Simulation summary

monoclinic tungsten carbide (W6C5) [C2/m] by LDA => volume of the conventional unit cell (22 atoms) 233.8 Å³
sinoite (N2OSi2) by LDA => volume of the conventional unit cell 235.1 Å³, number of formula units Z 4